According to r2SCAN meta-GGA, Ga2Al2NP3 [Cm] (+2% biaxial strain in the (100) plane, other dimensions held) (remark: doubtful) has an electron band mass of 0.34 m_0.
At the r2SCAN+rVV10 level, lead(IV) fluoride [I4/mmm, tetragonal] shows an EFG Vzz (Pb) of -42.3 ×10²¹ V/m² and a η of the EFG at Pb of 0.00.
At the r2SCAN meta-GGA level, K2CePuO6 [Fm-3m, cubic] shows an electron band mass of 22.00 m_0.
At the HSE06 hybrid DFT level, Sb on Te's site in ScAlTeO6 [P-31c] (remark: further charges may be stable) shows an E(0/-) - E_VBM of 0.89 eV and an E_CBM - E(0/-) of 4.40 eV.